Computed values

When YScS3 (Pnma, no. 62) is calculated with r2SCAN, the frequency of the strongest Raman-active phonon is 185 1/cm, the percent area of the most intense Raman band is 14, the Raman scattering efficiency of the most intense mode is 230 ×10⁻⁹ per cm per sr, the Raman scattering efficiency dS/dΩ summed over all modes is 1700 ×10⁻⁹ per cm per sr and the average electronic dielectric constant is 7.19.
When spinel CdRh2O4 is calculated with r2SCAN, the frequency of the strongest Raman-active phonon is 478 1/cm, the percent area of the most intense Raman band is 53, the Raman scattering efficiency of the most intense mode is 1200 ×10⁻⁹ per cm per sr, the Raman scattering efficiency dS/dΩ summed over all modes is 2200 ×10⁻⁹ per cm per sr and the average electronic dielectric constant is 7.50.
We ran r2SCAN on tristrontium uranate (P2_1/c, no. 14) and found that its frequency of the strongest Raman-active phonon is 710 1/cm, its percent area of the most intense Raman band is 36, its Raman scattering efficiency of the most intense mode is 180 ×10⁻⁹ per cm per sr, its Raman scattering efficiency dS/dΩ summed over all modes is 490 ×10⁻⁹ per cm per sr and its average electronic dielectric constant is 3.74.
When LaGeBO5 (P31) is calculated with r2SCAN, the frequency of the strongest Raman-active phonon is 381 1/cm, the percent area of the most intense Raman band is 11, the Raman scattering efficiency of the most intense mode is 34 ×10⁻⁹ per cm per sr, the Raman scattering efficiency dS/dΩ summed over all modes is 320 ×10⁻⁹ per cm per sr and the average electronic dielectric constant is 3.45.
When MgZnSeS (R3m, no. 160) is calculated with r2SCAN, the frequency of the strongest Raman-active phonon is 73 1/cm, the percent area of the most intense Raman band is 80, the Raman scattering efficiency of the most intense mode is 73 ×10⁻⁹ per cm per sr, the Raman scattering efficiency dS/dΩ summed over all modes is 90 ×10⁻⁹ per cm per sr and the average electronic dielectric constant is 4.94.
When ThCu2 (P6/mmm) is calculated with r2SCAN, the frequency of the strongest Raman-active phonon is 193 1/cm.
We ran r2SCAN on TiCoBi (F-43m) and found that its frequency of the strongest Raman-active phonon is 239 1/cm, its percent area of the most intense Raman band is 83, its Raman scattering efficiency of the most intense mode is 12000 ×10⁻⁹ per cm per sr, its Raman scattering efficiency dS/dΩ summed over all modes is 14000 ×10⁻⁹ per cm per sr and its average electronic dielectric constant is 20.41.
We ran r2SCAN+rVV10 and r2SCAN on dehydroxylated pyrophyllite (Al2Si4O11) (P-1) and found that its frequency of the strongest Raman-active phonon is 250 1/cm, its percent area of the most intense Raman band is 40, its Raman scattering efficiency of the most intense mode is 28 ×10⁻⁹ per cm per sr, its Raman scattering efficiency dS/dΩ summed over all modes is 71 ×10⁻⁹ per cm per sr and its average electronic dielectric constant is 2.37.